Computed values

crystal	space group	method	rigidity modulus [GPa]	Young's modulus (Y) [GPa]	transverse contraction ratio	density [g/cm^3]	hydrostatic bulk modulus [GPa]	universal elastic anisotropy (AU)
La₆PtP₂Se₃	C2/m	r2SCAN+rVV10	34.6	89.5	0.29	6.57	72.3	0.58